Ga4AlP5 (space group I-4) by M06-2X => computed min. direct gap 4.965 eV
Ca2ScBiO6 (space group Fm-3m) by DFT-HSE06 => computed min. direct gap 4.179 eV, directional harmonic mean hole mass ⟨1/m_h*⟩⁻¹ 1.158 m_e
Na4HClBr2 (space group P2/m) by DFT-HSE06 => computed min. direct gap 4.913 eV
KBaP (space group F-43m), -2.4% biaxial strain in the (110) plane by QSGW => computed min. direct gap 2.495 eV